DFT results

Task: estimate the r2SCAN, from the optical spectrum result for the zirconium tantalum carbide ZrTaC2 (space group I4_1/amd, No. 141).
Answer: Drude plasma frequency 6.10 eV

Q: What does r2SCAN, from the optical spectrum give for NbNCl (space group Pmmn, No. 59)?
A: The Drude plasma frequency is 3.63 eV.

Task: estimate the r2SCAN, from the optical spectrum result for In4SbTe3 (space group Pm-3m, No. 221).
Answer: Drude plasma frequency 6.12 eV

Q: What does r2SCAN, from the optical spectrum give for the hafnium aluminum nitride Hf5Al3N (space group P6_3/mcm, No. 193)?
A: The Drude plasma frequency is 2.72 eV.

Q: What does r2SCAN, from the optical spectrum give for the strontium nickel palladium hydride Sr2NiPdH6 (space group Fm-3m, No. 225)?
A: The Drude plasma frequency is 4.40 eV.

Q: What does r2SCAN, from the optical spectrum give for the calcium yttrium oxide Ca3YO4 (space group Pm-3m, No. 221)?
A: The Drude plasma frequency is 4.13 eV.

Task: estimate the r2SCAN, from the optical spectrum result for NbMoTe4 (space group P-6m2).
Answer: Drude plasma frequency 1.98 eV

Q: What does r2SCAN, from the optical spectrum give for the gallium tin selenide GaSnSe (space group P-3m1, No. 164)?
A: The Drude plasma frequency is 3.87 eV.

Q: What does r2SCAN+rVV10, from the optical spectrum give for Bi3SiS6 (space group Cmc2_1, No. 36)?
A: The Drude plasma frequency is 1.63 eV.

Q: What does r2SCAN, from the optical spectrum give for the potassium tungsten nitride KW2N4 (space group Pmm2, No. 25)?
A: The Drude plasma frequency is 1.51 eV.

Q: What does r2SCAN, from the optical spectrum give for Pd16S7 (space group I-43m)?
A: The Drude plasma frequency is 1.89 eV.

Task: estimate the r2SCAN, from the optical spectrum result for Li15MgCu8Sn8 intermetallic (space group F-43m, No. 216).
Answer: Drude plasma frequency 6.30 eV